crystal & space group & system & functional & remark & work function [eV] \\
\hline
Pd2Te2SeS & - & Cl_Se defect in a sheet, 1 out of 4 & HISS & doubtful & 6.51 \\
TaNb2Mo5 & I4/mmm & (100) surface, 4.5 Å film & HSE12s & - & 4.46 \\
orthorhombic Sc3P & Pnma & (010) surface plane, slab thickness = 12.4 Å & SCAN+rVV10 & - & 3.31 \\
orthorhombic MnGdB4 & Pbam & (110) surface plane & r²SCAN & - & 3.56 \\